## In5GaAs2P4 [C2]
r²SCAN results
conventional cell volume: 615.1 Å³
number of formula units Z: 2
volume per atom: 25.63 Å³

## RuPtNiAl3 [P4mm]
HSE results
conventional cell volume (Z = 1): 78.45 Å³

## CoAg2Cu [P-6m2]
GGA-PBE results
conventional cell volume (4 atoms): 59.27 Å³
volume per atom: 14.82 Å³

## Pt9CuSb2 [P4/mmm]
r²SCAN results
conventional cell volume (Z = 1): 190.7 Å³

## YCu2GeP [I4mm]
GGA-PBEsol results
conventional cell volume (Z = 2): 155.5 Å³

## Tl2VF4 [I4/mmm]
r²SCAN results
conventional cell volume (Z = 2): 238.7 Å³
volume per atom: 17.05 Å³

## ordered Si0.5Sn0.25Ge0.25 [P-4m2]
DFT-LDA results
conventional cell volume (4 atoms): 94.03 Å³
volume per atom: 23.51 Å³

## Cd2STe [P-4m2]
PET-OMat-S (machine-learned potential) results
conventional cell volume (4 atoms): 123.9 Å³
volume per atom: 30.99 Å³

## SrCu2Sn2 [C2/m]
GGA-PBEsol results
conventional cell volume (10 atoms): 217.4 Å³

## LuIr2B2N [I4/mmm]
HSE results
conventional cell volume (12 atoms): 144.0 Å³
volume per atom: 12.00 Å³

## C4H6S2 [Fdd2]
PBEsol+D3(BJ) results
remark: doubtful: it relaxed to a cell whose proportions differ from the given one's by over 8%
conventional cell volume: 1097 Å³
number of formula units Z: 8
volume per atom: 11.43 Å³

## Li3YIn2S6 [C2/m]
HSE06+D3 results
conventional cell volume: 433.0 Å³
number of formula units Z: 2

## WNi2 [Immm]
GGA-PBEsol results
conventional cell volume (Z = 2): 72.05 Å³

## FeAu5Ag2 [I4/mmm]
r²SCAN+rVV10 results
conventional cell volume (16 atoms): 266.1 Å³

## Co2Ni3Pt5Cu6 [P1]
EAM (force field) results
conventional cell volume: 194.1 Å³
number of atoms in the cell: 16

## NaAlSnPbO6 [R3]
r²SCAN results
conventional cell volume (hexagonal axes, Z = 3): 351.7 Å³